## orthorhombic AsCo₆MgP₃ (Amm2)
r2SCAN results
magnetic moment: 2.28 μB per formula unit